DFT results

Crystal & Space group & Theory & Result \\
\hline
Mg2Ni3Al & R-3m & r2SCAN & C$_{abs}$/V of a small sphere in water (400–700 nm) 21 μm²/μm³; C$_{abs}$/V of a small sphere in water (700–1350 nm) 4.0 μm²/μm³ \\
cristobalite-type boron phosphate & - & derived from diffusion Monte Carlo on cohesion (with LDA's fixed nodes) and from the RPA on formation and cohesion (on r2SCAN's orbitals) & RPA underestimate of E$_{coh}$ 0.38 eV atom⁻¹ \\